DFT results

Crystal & Space group & Case & Theory & Remark & Result \\
\hline
Ca4HgCdPb2 & R-3m & - & r2SCAN & - & energy above hull (E$_{hull}$) 0.0 meV atom⁻¹; crystal binding energy relative to isolated atoms 2.58 eV per atom; N(E$_{F}$) 0.12 per eV per atom; bare Sommerfeld coefficient 2.24 mJ/(mol K²); crystal density 6.46 g/cm³; formation energy E$_{f}$ calculated with spin–orbit coupling (SOC) -0.671 eV per atom \\
NiAl$_{5}$ & #12 & - & PET-OMAD-S (machine-learned potential) & - & lowest zone-centre optic mode frequency (negative when imaginary) 109.3 1/cm; average linear thermal expansion coefficient at 300 K 21.59 ppm/°C; Grüneisen γ(300 K) 2.704; heat capacity at constant pressure (300 K) 142.14 J/(mol K); standard entropy at 298.15 K 166.08 J/(mol K) \\
Y6BiP2S3 & C2/m & - & r2SCAN & - & energy above hull (E$_{hull}$) 67 meV atom⁻¹; crystal binding energy relative to isolated atoms 5.49 eV per atom; N(E$_{F}$) 0.33 per eV per atom; bare Sommerfeld coefficient 9.2 mJ/(mol K²); crystal density 5.31 g/cm³; formation energy E$_{f}$ calculated with spin–orbit coupling (SOC) -1.929 eV per atom \\
MnCo3Ge2 & P-3m1 & - & r2SCAN, harmonic & - & r2SCAN first phonon gap ω$_{top}$/ω$_{bottom}$ (no gap = 1) 1; zero-point energy (ZPE) calculated with r2SCAN 37.5 meV atom⁻¹; entropy of lattice vibrations at 298 K at the r2SCAN level 168.0 J/(mol K) \\
Sr$_{2}$NiAu & #38 & - & r2SCAN & - & energy above hull (E$_{hull}$) 86 meV atom⁻¹; crystal binding energy relative to isolated atoms 3.28 eV per atom; N(E$_{F}$) 0.47 per eV per atom; bare Sommerfeld coefficient 4.40 mJ/(mol K²); crystal density 6.46 g/cm³; formation energy E$_{f}$ calculated with spin–orbit coupling (SOC) -0.371 eV per atom \\
Zr$_{3}$NbAl$_{2}$C$_{2}$ & #156 & - & r2SCAN & - & energy above hull (E$_{hull}$) 66 meV atom⁻¹; crystal binding energy relative to isolated atoms 6.44 eV per atom; N(E$_{F}$) 0.37 per eV per atom; bare Sommerfeld coefficient 6.96 mJ/(mol K²); crystal density 5.57 g/cm³ \\
TiWMo4Cr2C8 & Fmm2 & - & PBEsol+DMFT & - & Sommerfeld coefficient 18.35 mJ/(mol K²) \\
Ba$_{3}$SrPt$_{8}$ & #160 & - & r2SCAN & - & energy above hull (E$_{hull}$) 6 meV atom⁻¹; crystal binding energy relative to isolated atoms 5.32 eV per atom; N(E$_{F}$) 0.53 per eV per atom; bare Sommerfeld coefficient 15.1 mJ/(mol K²); crystal density 13.63 g/cm³; formation energy E$_{f}$ calculated with spin–orbit coupling (SOC) -0.832 eV per atom \\
Nb (niobium metal) & #66 & (001) face, 4.8 Å film & PBEsol+DMFT & - & Sommerfeld coefficient 3.549 mJ/(mol K²) \\
ScZr$_{3}$Zn$_{8}$ & #156 & - & r2SCAN & - & energy above hull (E$_{hull}$) 25 meV atom⁻¹; crystal binding energy relative to isolated atoms 3.10 eV per atom; N(E$_{F}$) 0.53 per eV per atom; bare Sommerfeld coefficient 14.9 mJ/(mol K²); crystal density 7.02 g/cm³ \\
Sr$_{4}$Ru$_{3}$O$_{10}$ & #139 & - & r2SCAN & - & energy above hull (E$_{hull}$) 11 meV atom⁻¹; crystal binding energy relative to isolated atoms 5.37 eV per atom; N(E$_{F}$) 0.17 per eV per atom; bare Sommerfeld coefficient 7.0 mJ/(mol K²); crystal density 6.19 g/cm³ \\
Fe2HfGe & Fm-3m & - & r2SCAN & - & C$_{v}$(50 K) 14.8 J/(mol K); C$_{v}$(100 K) 50.8 J/(mol K); C$_{v}$(200 K) 82.4 J/(mol K); C$_{v}$(298 K) 91.2 J/(mol K); C$_{v}$(600 K) 97.6 J/(mol K); C$_{v}$(1000 K) 98.8 J/(mol K) \\
La$_{4}$Pd$_{3}$Cu & #25 & - & r2SCAN & - & energy above hull (E$_{hull}$) 9 meV atom⁻¹; crystal binding energy relative to isolated atoms 4.65 eV per atom; N(E$_{F}$) 0.86 per eV per atom; bare Sommerfeld coefficient 16.24 mJ/(mol K²); crystal density 7.61 g/cm³ \\
non-crystalline Zr-La-Ta-Cu (20 at.% La, 19 at.% Ta and 10 at.% Cu, balance Zr) & - & - & r2SCAN & a learned potential made the glass; the alloy has partly unmixed & N(E$_{F}$) 1.1 per eV per atom; unrenormalised electronic heat capacity coefficient 3.1 ×10⁻⁴ k_B/K per atom \\
CaCuZnGe$_{2}$ & #119 & - & r2SCAN & - & energy above hull (E$_{hull}$) 0.0 meV atom⁻¹; crystal binding energy relative to isolated atoms 3.46 eV per atom; N(E$_{F}$) 0.19 per eV per atom; bare Sommerfeld coefficient 2.25 mJ/(mol K²); crystal density 5.79 g/cm³ \\
La3Ni2Si2N3 & I4/mmm & - & r2SCAN & - & energy above hull (E$_{hull}$) 0.0 meV atom⁻¹; crystal binding energy relative to isolated atoms 5.75 eV per atom; N(E$_{F}$) 0.37 per eV per atom; bare Sommerfeld coefficient 8.8 mJ/(mol K²); crystal density 6.59 g/cm³ \\
B20 RuGe & P213 & element: Ge & r2SCAN, harmonic & - & r2SCAN first phonon gap ω$_{top}$/ω$_{bottom}$ (no gap = 1) 1; zero-point energy (ZPE) calculated with r2SCAN 35.9 meV atom⁻¹; entropy of lattice vibrations at 298 K at the r2SCAN level 58.8 J/(mol K); centroid of the Ge-projected phonon DOS calculated with r2SCAN 197 1/cm; mean force constant of Ge (r2SCAN) 187 N/m; RMS displacement of Ge along one axis at 0 K (r2SCAN) 0.0372 Å \\
Ba$_{2}$AlRuO$_{6}$ & #225 & - & r2SCAN & - & C$_{v}$(50 K) 25 J/(mol K); C$_{v}$(100 K) 79 J/(mol K); C$_{v}$(200 K) 161 J/(mol K); C$_{v}$(298 K) 200 J/(mol K); C$_{v}$(600 K) 235 J/(mol K); C$_{v}$(1000 K) 244 J/(mol K) \\
CuAl2-type Ta2Ni & I4/mcm & - & r2SCAN, quasi-harmonic to first order, at constant pressure, with the electrons' part, if any & - & C$_{p}$(300 K) from r2SCAN 73.2 J/(mol K) \\
Ca$_{5}$Pt$_{2}$Au & #140 & - & r2SCAN & - & energy above hull (E$_{hull}$) 0.0 meV atom⁻¹; crystal binding energy relative to isolated atoms 3.99 eV per atom; N(E$_{F}$) 0.58 per eV per atom; bare Sommerfeld coefficient 10.88 mJ/(mol K²); crystal density 6.22 g/cm³; formation energy E$_{f}$ calculated with spin–orbit coupling (SOC) -0.815 eV per atom \\
Y2RuO6 & C2/c & - & PET-OMat, harmonic, on a structure that the potential relaxed and DFT didn't & - & upper edge divided by lower edge of the lowest-frequency gap in the phonon spectrum computed with a machine-learning force field (1 without a gap) 1.05; MLIP zero-point energy E$_{ZPE}$ 61.6 meV atom⁻¹; vibrational contribution to the entropy at T = 298 K (ML potential) 191.7 J/(mol K) \\
Y$_{4}$RhIn & #15 & - & r2SCAN & - & energy above hull (E$_{hull}$) 78 meV atom⁻¹; crystal binding energy relative to isolated atoms 4.58 eV per atom; N(E$_{F}$) 0.77 per eV per atom; bare Sommerfeld coefficient 10.92 mJ/(mol K²); crystal density 5.70 g/cm³ \\
α-zinc metaphosphate (ZnP2O6) & - & - & r2SCAN, harmonic & - & r2SCAN first phonon gap ω$_{top}$/ω$_{bottom}$ (no gap = 1) 1.12; zero-point energy (ZPE) calculated with r2SCAN 96.7 meV atom⁻¹; entropy of lattice vibrations at 298 K at the r2SCAN level 140.4 J/(mol K) \\
Zn$_{4}$SeS$_{3}$ & #215 & - & r2SCAN & - & vibrational entropy at 50 K 26.4 J/(mol K); vibrational entropy at 100 K 80.8 J/(mol K); vibrational entropy at 200 K 177.6 J/(mol K); vibrational entropy at 298 K 247.2 J/(mol K); vibrational entropy at 600 K 380.0 J/(mol K); vibrational entropy at 1000 K 480.8 J/(mol K) \\
Fe2NiSi & I4/mmm & - & r2SCAN & - & energy above hull (E$_{hull}$) 31 meV atom⁻¹; crystal binding energy relative to isolated atoms 4.95 eV per atom; N(E$_{F}$) 0.34 per eV per atom; bare Sommerfeld coefficient 3.20 mJ/(mol K²); crystal density 7.42 g/cm³ \\
Hf2Ni3Al & P63/mmc & - & r2SCAN & - & energy above hull (E$_{hull}$) 59 meV atom⁻¹; crystal binding energy relative to isolated atoms 5.59 eV per atom; N(E$_{F}$) 0.78 per eV per atom; bare Sommerfeld coefficient 10.98 mJ/(mol K²); crystal density 10.93 g/cm³; formation energy E$_{f}$ calculated with spin–orbit coupling (SOC) -0.547 eV per atom \\
NbVW$_{4}$Mo$_{2}$ & #115 & - & r2SCAN & - & energy above hull (E$_{hull}$) 19 meV atom⁻¹; crystal binding energy relative to isolated atoms 6.86 eV per atom; N(E$_{F}$) 0.42 per eV per atom; bare Sommerfeld coefficient 7.84 mJ/(mol K²); crystal density 14.14 g/cm³; formation energy E$_{f}$ calculated with spin–orbit coupling (SOC) -0.070 eV per atom \\
CoSn2 with Cu on 4 of 8 Co sites & - & - & r2SCAN & - & volume change on formation from the elements -11.5 %; ΔH$_{f}$ 0.0476 eV/atom; energy with respect to the most stable combination of other phases 0.068 eV/atom \\
Sn$_{5}$GeSb$_{4}$ & #139 & - & r2SCAN+rVV10 & - & energy above hull (E$_{hull}$) 70 meV atom⁻¹; crystal binding energy relative to isolated atoms 3.20 eV per atom; N(E$_{F}$) 0.44 per eV per atom; bare Sommerfeld coefficient 10.4 mJ/(mol K²); crystal density 6.97 g/cm³; formation energy E$_{f}$ calculated with spin–orbit coupling (SOC) 0.061 eV per atom \\
NbW$_{2}$Mo$_{3}$Co$_{7}$ & #160 & - & PBEsol+DMFT & - & Sommerfeld coefficient 54.98 mJ/(mol K²) \\
Se-Te-S-Ge glass (27 at.% Te, 26 at.% S and 18 at.% Ge, balance Se) & - & - & r2SCAN+rVV10 & a learned potential made the glass & phonon entropy S$_{ph}$ (T = 300 K) 4.87 k_B per atom; zero-point energy (ZPE) 29.6 meV atom⁻¹ \\
(110) IrNiO$_{4}$ surface & #109 & 6.6 Å film & PBEsol+DMFT & - & Sommerfeld coefficient 11.796 mJ/(mol K²) \\